When rhombohedral Sr₄ZnRe₂O₁₂ in R3̄m is calculated with DFT-r2SCAN, the electron mass m* in the basal (ab) plane is 1.6 m0 and the electron effective mass along the c axis is 3.9 m0.
We ran r2SCAN+U+rVV10 on orthorhombic dirubidium chromium tetrachloride (Rb₂CrCl₄) in Cmce and found that its electron effective mass along the c axis is 1.1 m0, its electron effective mass m_e* along the b direction is 1.2 m0 and its effective electron mass in the a direction is 6.5 m0.